First-principles data

HSE predicts that a vacancy–B defect pair (V_Ge–B_Ge) in zincblende SiGe (alloy with ordered site occupancy) (remark: B_Ge–v_Ge(-1) can rearrange into a lower defect; v_Ge(0) can rearrange into a lower defect) has a complex binding energy (energy released on pairing) for B_Ge⁻ + V_Ge⁰ -> (B_Ge-V_Ge)⁻ of 0.03 eV. HSE predicts that Cs3KH4 (space group Cmmm) (remark: doubtful) has a reciprocal of the direction-averaged inverse hole effective mass of 0.757 m₀. r²SCAN predicts that Ca4IrGa (space group C2/c) has a (ρλ)_max (worst transport axis) of 49.4 ×10⁻¹⁶ Ω m². r2SCAN+rVV10 gives La3AgSnSe7 (space group P6_3) (at T = 600 K) an upper cut-off frequency enclosing 50% of the integrated spectral thermal conductivity κ(ω) of 30 cm⁻¹ and an upper cut-off frequency enclosing 90% of the integrated spectral thermal conductivity κ(ω) of 75 cm⁻¹. r2SCAN with spin–orbit coupling gives CaTiGeO5 (space group C2/c) a VB spin splitting of 0.00 meV, a linear spin-splitting coefficient for holes of 0.00 eV Å, a spin splitting of the conduction band of 0.00 meV and a linear spin-splitting coefficient of the conduction band of 0.00 eV Å. r²SCAN gives Pa2NpO6 (space group P-3m1) a Fermi-level DOS including spin-orbit effects of 0.50 per eV per atom. r²SCAN predicts that La8Ge5Bi (space group I-4) has a mean atomic volume of 30 Å³ per atom. r2SCAN and HSE06 predicts that Sc6ReO12 (space group R-3) has a low-frequency dielectric constant of 26. r²SCAN gives the (103) surface of Ba3Lu2O6 (space group I4/mmm) (ending in Ba over 2 O) a bulk CBM minus lowest unoccupied surface-state energy of 0.18 eV and a mean in-plane tensile surface stress of 0.8 N/m. r²SCAN predicts that K2Be(SeO4)2·2H2O (space group P2_1/c) has a distance to the convex hull of 0.0 meV per atom, an E_coh of 3.92 eV per atom and a density ρ of 2.69 g/cm³. r²SCAN predicts that a vacancy–Y defect pair (V_O–Y_Al) in α-Al2O3 (space group R-3c) has an ε(+/2+) − E_v of 2.46 eV, an ε(0/+) − E_v of 3.59 eV, an ε(−/0) − E_v of 6.09 eV and an ε(2−/−) − E_v of 7.11 eV. SevenNet-0 (machine-learned potential) gives CaPdZnGa (space group R3m) a formation energy per atom of -0.6 eV per atom. r²SCAN predicts that Sc4PtCu2Al (space group R-3m) has a g(E_F) of 0.71 per eV per atom. r2SCAN+rVV10 gives trigonal Se an average Se Bader charge of 0.00 e. r2SCAN shifted to the HSE06 gap predicts that NaAlW2O8 (space group C2/c) has an E_onset (direct absorption, α = 1/μm) of 6.29 eV, a computed absorption threshold measured from the band-gap energy of 0.19 eV, an E_onset (direct absorption, α = 10/μm) of 6.44 eV, an absorption coefficient at 589 nm from direct transitions of 0.00 per μm and an ideal solar conversion efficiency of a 0.5 micron thick PV cell without phonon-assisted absorption of 0.0 %. r²SCAN gives Ta4BP (space group P4/mcc) an unscreened intraband plasma energy of 3.73 eV, a lowest unscreened intraband plasma energy over electric-field directions of 3.34 eV, a first (lowest) plasmon energy of 22.44 eV, an α_s (opaque sample) of 42 %, a luminous transmittance of a 10 nm thick film of 20 % and a hyperbolic bandwidth of 0.00 eV.